DFT results

crystal, space group, functional, result
Na2KH2F, Amm2, r²SCAN+D4, unit cell volume (24 atoms) 380.1 Å³
ordered In0.4Al0.6P0.4As0.6, C2, PET-OMAD-S (machine-learned potential), cell volume 474.0 Å³; number of atoms in the cell 20; volume per atom 23.70 Å³